Computed values

When the (1 1 0) face of BaVAs$_{2}$O$_{8}$ (space group P2$_{1}$/c) (Ba termination above O) is calculated with r²SCAN+U, the site-projected magnetic moment of the outermost V atoms is 0.69 μ_B.
We ran r2SCAN on Ca$_{3}$MnNi$_{8}$ (space group R3m) and found that its G is 47.4 GPa, its Young modulus is 125 GPa, its Poisson's ratio (μ) is 0.32, its density ρ is 6.24 g/cm3, its B is 112 GPa and its universal elastic anisotropy index is 0.14.
When CaAuO$_{2}$ (space group C2/m) is calculated with PBEsol, the lattice parameter along the a axis is 6.804 angstrom, the cell parameter along the b axis is 9.489 angstrom, the c-axis length is 3.421 angstrom, the density ρ is 8.090 g/cm3, the average nearest-neighbour interatomic distance is 2.124 angstrom and the lattice parameter β (conventional cell) is 90.15 deg.
We ran r2SCAN on Hf$_{3}$O$_{4}$ (space group Cmc2$_{1}$) (remark: the magnetic order is undecided) and found that its net magnetization is 0.03 Bohr magnetons per atom.
When Va$_{\mathrm{V}}^{0}$ in V$_{2}$WO$_{8}$ (space group Cm) (site 2a at 0.38 0 0.21, V-rich) is calculated with r2SCAN, the unrelaxed E$_{form}$ is 16.75 eV and the total moment difference (final − initial) is 1 μ_B.
We ran r²SCAN+rVV10 on the (0 0 1) face of CaBi$_{4}$S$_{7}$ (space group C2/m) and found that its surface energy σ is 0.31 J/m^2.
We ran r2SCAN on Ca$_{2}$LaAg (space group P4mm) and found that its g(E$_{F}$) is 0.83 per eV per atom.
We ran r2SCAN on Ba$_{2}$Mn$_{2}$S$_{5}$ (space group P4/mmm) and found that its PDOS(E$_{F}$) of barium 5d orbitals per eV per atom of Ba is 0.056, its PDOS(E$_{F}$) of manganese 3d orbitals per eV per atom of Mn is 0.24 and its PDOS(E$_{F}$) of sulfur 3p orbitals per eV per atom of S is 0.42.
We ran r2SCAN on YZr$_{3}$Zn$_{4}$ (space group R$\bar{3}$m) and found that its colour parameter L* is 78, its a* value is 0.00, its b* is 4 and its C* value in CIELAB color space is 4.
When FeCo$_{3}$ (space group P4/mmm) is calculated with r2SCAN, the shortest Co–Co bond length is 2.46 angstrom and the shortest Fe–Fe bond length is 2.47 angstrom.
We ran r2SCAN on LiSc5Zr3N9 (space group Fmm2) and found that its net magnetization is 0.00 Bohr magnetons per atom.
We ran HSE06 on CrF3 (space group P4/mbm) and found that its ε$_{∞}$ is 2.40, its index of refraction is 1.55, its double refraction is 0.002, its sub-bandgap reflectance is 0.046 and its high-frequency polarizability α$_{∞}$ is 3.98 Å³ per formula unit. In experiments on CrF3 (R-3c), the refractive index is 1.582 (at 589 nm, along c).
When TiV$_{2}$S$_{4}$ (space group C2/m) is calculated with r2SCAN, the log-log slope of magnetic moment versus volume is 0.80 and the B is 84.4 GPa.
We ran r²SCAN+rVV10 on V2Se3 (space group C2/m) and found that its per-atom electron population of the occupied V(3d) states is 3.9, its centre of gravity of the occupied V 3d states with respect to the top of the valence band is -1.90 eV, its per-atom electron population of the occupied Se(4p) states is 4.4 and its centre of gravity of the occupied Se 4p states with respect to the top of the valence band is -3.23 eV.
When C17H15ClCuN2O2 (space group P-1) is calculated with r²SCAN+rVV10, the effective mass of holes in the a direction is 1.4 m_e and the effective mass of holes at 3° to the ac-plane normal is 47 m_e.
We ran MACE-MPA-0 (machine-learned potential) on ZnInGaSe$_{4}$ (space group I$\bar{4}$) and found that its formation enthalpy is -0.63 eV per atom.
When V$_{5}$W$_{2}$Mo (space group I4/mmm) is calculated with r2SCAN, the per-atom electron population of the occupied V(3d) states is 3.9, the occupied V 3d band center relative to the Fermi level is -1.50 eV, the per-atom electron population of the occupied W(5d) states is 5.1, the occupied W 5d band center relative to the Fermi level is -2.23 eV, the per-atom electron population of the occupied Mo(4d) states is 5.4 and the occupied Mo 4d band center relative to the Fermi level is -2.09 eV.
When the trigonal MgI$_{2}$(01$\bar{1}$1)/rhombohedral NaErS$_{2}$(10$\bar{1}$4) heterojunction is calculated with r²SCAN+rVV10 with HSE06 band edges (remark: 4f levels left out), the E$_{v}$(MgI$_{2}$) - E$_{v}$(NaErS$_{2}$) is -0.188 eV and the E$_{c}$(MgI$_{2}$) - E$_{c}$(NaErS$_{2}$) is 0.813 eV.
When AlCrS$_{3}$ (space group Pnma) is calculated with r2SCAN, the B$_{0}$ is 44 GPa.
When Va$_{\mathrm{At}}^{0}$ in LaSAt (space group R$\bar{3}$m) (24-atom cell, from the pure elements) is calculated with r²SCAN+D3(BJ), the E$_{f}$ is 3.63 eV.
When Va$_{\mathrm{Zn}}$ in barium zinc niobate (space group P$\bar{3}$m1) (in the growth that favours it most) is calculated with r²SCAN with HSE06 band edges, the defect formation energy of the +1 charge state for E$_{F}$ at the valence band edge is 2.38 eV and the defect formation energy of the -2 charge state for E$_{F}$ at the valence band edge is 5.56 eV.
We ran r2SCAN on monoclinic silver antimony sulfide (space group C2/c) (at 300 K) and found that its cubic anharmonicity of the forces at classical thermal amplitudes as a percentage of the harmonic term is 22, its percentage of the inverse lifetime of heat-carrying phonons due to four-phonon collisions is 19 and its Wigner coherence term as a percentage of total κ$_{L}$ is 21.
When BaFe$_{2}$PAs (space group I4mm) (+0.75% uniaxial strain along [100]) is calculated with WC, the near-Fermi-level density of states (DOS, window half-width ≈ 0.2 eV) is 0.583 states/eV per atom.
When Cu2HgS3SeSn (space group No. 8) is calculated with Boltzmann equation in r²SCAN, the off-diagonal fraction κ$_{OD}$/κ$_{L}$ at 300 K (BTE, r2SCAN) is 5.72 % and the ⟨Γ/ω⟩ (phonon BTE, r2SCAN, 300 K) is 3.74 %.